Computed values

monoclinic BaSr₂F₈ in Cm, monoclinic / HSE06 hybrid DFT / calculated band gap Eg: 3.07 eV
tetragonal Mg₃Cu₂Tl in P4/mmm, tetragonal / WC / calculated band gap Eg: 0.00 eV
tetragonal BaMg₂In₂ in I4/mmm, tetragonal / r2SCAN meta-GGA / calculated band gap Eg: 0.00 eV
orthorhombic Ba₂FeTe₃ in Pnma, orthorhombic / r²SCAN+rVV10 / calculated band gap Eg: 0.64 eV
rhombohedral AuRhO₂ in R3̄m, rhombohedral / DFT (PBEsol) / calculated band gap Eg: 0.32 eV
Mg2SO in Cmmm, +5.4% shear strain between [010] and [100] / HSE06 hybrid DFT / calculated band gap Eg: 3.32 eV
trigonal RbCaSbCl₆ in P312, trigonal / PBEsol0 / calculated band gap Eg: 5.14 eV
Cu4AgAl5 in P4/mmm, on the lattice of Cu4NiAl5 / SOGGA11 / calculated band gap Eg: 0.00 eV